Formula; Space group; Functional; Result
monoclinic F5MnZn; P2_1/c, No. 14; HSE06 hybrid DFT; computed least direct gap 3.92 eV
rhombohedral CaCu3S3; R-3, No. 148; TASK; density of states within about 0.4 eV of the Fermi level 0.632 states/eV per atom